Simulation summary

With r2SCAN meta-GGA, we obtain for dhcp iron monohydride [P6$_3$/mmc, #194] a theoretical density of 6.90 g/cm^3, an E$_{compound}$ − E$_{competing}$ phases of 71 meV atom⁻¹, a cohesive energy of 3.43 eV/atom and a density of states at the Fermi level of 0.47 per eV per atom.

Calculations on TaV2 [Cmmm] with r2SCAN meta-GGA yield a theoretical density of 10.44 g/cm^3, an average distance from each atom to its closest neighbor of 2.622 Å, a lattice parameter along the a axis of 4.400 Å, a unit-cell edge length b of 13.12 Å, a c of 3.115 Å and a V-site bond length averaged over the 8 nearest neighbours of 2.677 Å.

With r2SCAN meta-GGA, we obtain for SiO [C2221] a theoretical density of 2.40 g/cm^3, an E$_{compound}$ − E$_{competing}$ phases of 67 meV atom⁻¹ and a cohesive energy of 5.95 eV/atom. In experiments on SiO (phase not stated), the density is 2.13 g/cm³.

Calculations on CaTa2O6 [P-31m] with r2SCAN meta-GGA yield a theoretical density of 6.92 g/cm^3, an E$_{compound}$ − E$_{competing}$ phases of 45 meV atom⁻¹ and a cohesive energy of 7.11 eV/atom.

Calculations on Sn$_6$S$_2$Se$_3$Te [C2/m, #12] with DFT (PBEsol) yield a theoretical density of 6.037 g/cm^3, an average distance from each atom to its closest neighbor of 2.891 Å, a lattice parameter along the a axis of 18.33 Å, a unit-cell edge length b of 4.201 Å, a c of 8.382 Å and a conventional unit-cell parameter β of 103.5 deg.

Calculations on W$_2$O$_5$ (tungsten pentoxide) [C2/c, #15] with r2SCAN+U yield a theoretical density of 9.04 g/cm^3 and an E$_{compound}$ − E$_{competing}$ phases of 58 meV atom⁻¹.

Calculations on cubic boron arsenide [F-43m, #216] with r2SCAN meta-GGA yield a theoretical density of 5.20 g/cm^3, an E$_{compound}$ − E$_{competing}$ phases of 19 meV atom⁻¹ and a cohesive energy of 4.63 eV/atom. Experimentally, it has a density of 5.22 g/cm³.

With r2SCAN meta-GGA, we obtain for V6NiRh [Pm-3] a theoretical density of 7.50 g/cm^3, an E$_{compound}$ − E$_{competing}$ phases of 8 meV atom⁻¹, a cohesive energy of 5.03 eV/atom and a density of states at the Fermi level of 0.93 per eV per atom.

With r2SCAN+rVV10, we obtain for a-Si$_{0.73}$Mg$_{0.27}$O$_{0.4}$N$_{0.89}$ (remark: a learned potential made the glass) a mass per unit volume of 2.92 g/cm^3.

With DFT (PBEsol), we obtain for Be$_2$Al$_3$As$_3$Te$_2$ [Imm2, #44] a theoretical density of 4.27 g/cm^3 and an E$_{compound}$ − E$_{competing}$ phases of 35 meV atom⁻¹.

Calculations on VO$_2$ (vanadium dioxide) [Pbca, #61] with r2SCAN meta-GGA yield a theoretical density of 4.510 g/cm^3, an average distance from each atom to its closest neighbor of 1.790 Å, a lattice parameter along the a axis of 5.089 Å, a unit-cell edge length b of 9.042 Å, a c of 5.309 Å and an average nearest-neighbor distance around V (CN = 6) of 1.932 Å. In the lab, VO2 (P21/c) shows a density of 4.65 g/cm³ (specific gravity).

With r2SCAN meta-GGA, we obtain for NaCl-type hafnium carbide (uniaxial [110] strain of +0.5%) a theoretical density of 12.62 g/cm^3, an average distance from each atom to its closest neighbor of 2.318 Å, a minimum first-shell coordination distance d$_{min}$ of Hf of 2.318 Å, a longest Hf–neighbour distance in the first coordination sphere of 2.325 Å and a mean transverse normal strain of -0.093 %. When unstrained HfC (fcc, Fm-3m) is measured, the density is 12.67 g/cm³.

Calculations on Al$_2$HfTe$_5$ [P-6m2, #187] with r2SCAN+rVV10 yield a theoretical density of 5.75 g/cm^3, an E$_{compound}$ − E$_{competing}$ phases of 178 meV atom⁻¹, a cohesive energy of 3.86 eV/atom and a density of states at the Fermi level of 0.35 per eV per atom.

With r2SCAN+U, we obtain for NiCr$_2$ZrO$_6$ [P2/c, #13] a theoretical density of 5.80 g/cm^3 and an E$_{compound}$ − E$_{competing}$ phases of 53 meV atom⁻¹.

Calculations on Ni$_{57}$Ta$_{43}$ amorphous alloy (at.%) with r2SCAN meta-GGA (remark: a learned potential made the glass) yield a mass per unit volume of 13.4 g/cm^3.

With r2SCAN meta-GGA, we obtain for Sc$_3$SiSe$_2$ [C2/c, #15] a theoretical density of 4.33 g/cm^3, an E$_{compound}$ − E$_{competing}$ phases of -4 meV atom⁻¹, a cohesive energy of 5.18 eV/atom and a density of states at the Fermi level of 0.32 per eV per atom.

Calculations on a-Al$_2$O$_3$–HfO$_2$ (42.9 mol% Al$_2$O$_3$, 57.1 mol% HfO$_2$) with r2SCAN+rVV10 (remark: a learned potential made the glass) yield a density (d) of 6.220 g/cm^3, a Young's modulus (Y) of 161.307 GPa, an average cation coordination number of 5.382, a mean nearest-neighbour bond distance of 1.955 Å and an energy of formation from the elements of -3.444 eV/atom.

With r2SCAN meta-GGA, we obtain for chalcopyrite-type zinc tin phosphide a theoretical density of 4.52 g/cm^3, an E$_{compound}$ − E$_{competing}$ phases of -26 meV atom⁻¹ and a cohesive energy of 3.15 eV/atom. When it is measured, the density is 4.53 g/cm³ (chalcopyrite, from lattice constants).

With r2SCAN+rVV10, we obtain for Sc$_2$SbP [P6$_3$/mmc, #194] a theoretical density of 4.62 g/cm^3, an E$_{compound}$ − E$_{competing}$ phases of 23 meV atom⁻¹, a cohesive energy of 5.09 eV/atom and a density of states at the Fermi level of 0.24 per eV per atom.

With r2SCAN meta-GGA, we obtain for La6AsP2Sb3 [C2/m] a theoretical density of 5.816 g/cm^3, an average distance from each atom to its closest neighbor of 3.121 Å, a lattice parameter along the a axis of 7.735 Å, a unit-cell edge length b of 13.40 Å, a c of 7.798 Å and a conventional unit-cell parameter β of 109.3 deg.

With r2SCAN+U, we obtain for V4WO9 [P-1] a theoretical density of 5.03 g/cm^3 and an E$_{compound}$ − E$_{competing}$ phases of 91 meV atom⁻¹.

Calculations on CoPb [P6/mmm] with r2SCAN meta-GGA yield a theoretical density of 11.48 g/cm^3, an E$_{compound}$ − E$_{competing}$ phases of 378 meV atom⁻¹, a cohesive energy of 3.39 eV/atom and a density of states at the Fermi level of 0.58 per eV per atom.

Calculations on Ga$_2$AlBAs$_4$ [P3m1, #156] with r2SCAN meta-GGA yield a theoretical density of 4.819 g/cm^3, an average distance from each atom to its closest neighbor of 2.313 Å, a lattice parameter along the a axis of 3.846 Å, a c of 12.82 Å and an As-site bond distance averaged over the first neighbor shell of 2.367 Å.

Calculations on C15 CaAl2 [Fd-3m] with r2SCAN meta-GGA yield a theoretical density of 2.47 g/cm^3, an E$_{compound}$ − E$_{competing}$ phases of -31 meV atom⁻¹, a cohesive energy of 3.46 eV/atom and a density of states at the Fermi level of 0.41 per eV per atom. In the lab, CaAl2 (Fd-3m) shows a density of 2.405 g/cm³ (X-ray density).